Compound	Symmetry	Case	Method	Remark	Result
BiTi6Tl	No. 200	(211) facet	r²SCAN	-	surface energy per unit area 1.6 J m⁻²
N2OTiZr	No. 12	-	r²SCAN	-	ΔE_f -2.3 eV per atom
CuKSe3Zr	No. 63	copper-on-zirconium antisite defect (CuZr), in the growth that favours it most	r2SCAN with HSE06 band edges	further charges may be stable	energy of formation for net charge -2 with the electron chemical potential at the VBM 1.54 eV; energy of formation for net charge -3 with the electron chemical potential at the VBM 2.00 eV
HfS8Sn3	No. 6	neutral sulfur vacancy (VS) (site 4 of 8), 24-atom cell, from the pure elements	r2SCAN+D3(BJ)	-	E_f 2.1 eV
trigonal Nd2O2S(0001)/tetragonal Ca4As2O(101) heterojunction	-	-	r2SCAN+rVV10 with HSE06 band edges	4f levels left out	valence band offset E_v(Nd2O2S) − E_v(Ca4As2O) -1.90 eV; conduction band offset E_c(Nd2O2S) − E_c(Ca4As2O) 0.13 eV
orthorhombic BFO	-	(100) facet, 5.5 Å film	PBEsol+DMFT	not the ground state	largest local d moment surviving at long times in the paramagnet 4.689 μ_B; maximum instantaneous local moment of a d shell 4.718 μ_B
Cs2PdTe2	No. 71	-	r2SCAN+rVV10	-	ρ_calc 5.52 g/cm3; E_hull (compound itself excluded from the hull) -23 meV atom⁻¹; E_coh per atom 3.18 eV per atom
PbCl2-type barium difluoride	-	sulfur on the fluorine site (SF), site 4c at 0.47 0.25 0.83, in the growth that favours it most	r2SCAN with HSE06 band edges	further charges may be stable	energy of formation for net charge 0 with the electron chemical potential at the VBM 2.26 eV; energy of formation for net charge -1 with the electron chemical potential at the VBM 6.63 eV
Pm-3m YMg(110) on Im-3m W(110)	-	-	r2SCAN+rVV10	-	work of separation 3.18 J m⁻²; d_min (film–substrate) 2.78 angstrom; contact potential difference Φ(YMg) − Φ(W) -1.31 eV
CaFH2Rb	No. 123	-	r²SCAN	-	distance to the convex hull 7 meV atom⁻¹; E_coh per atom 3.25 eV per atom; ρ_calc 2.70 g/cm3
C5H4Br2CuN	No. 14	-	r2SCAN+rVV10	-	B/G 2.80; speed of sound (longitudinal) 2.83 km/s; transverse speed of sound 1.39 km/s; average speed of sound 1.56 km/s; θ_D 197 K; minimum lattice thermal conductivity κ_min 0.56 W m⁻¹ K⁻¹
Sc3Pd2Ni	P4/mmm	-2% uniaxial strain along [110]	HSE06	-	min. optical phonon freq. at Γ (imag. as negative) 73.84 cm-1